When O migration by the interstitial mechanism in GaAs [F-43m] (zinc-blende, charge 0) is calculated with HSE, the ΔEm for 3D migration is 1.79 eV. When C(i) migration in zircon-type HfSiO4 (doubly negative) is calculated with r²SCAN, the migration barrier along [1 0 0] is 1.26 eV and the upper bound for the barrier height of long-range 3-D migration is 1.40 eV.